formula	space group	theory	result
rhombohedral LaAuO₂	#166	r2SCAN meta-GGA	conventional cell volume (hexagonal axes) 232.7 Å³; number of formula units Z 3; volume per atom 19.39 Å³
orthorhombic HfSr₂S₄	#55	HSEsol	conventional cell volume (14 atoms) 338.5 Å³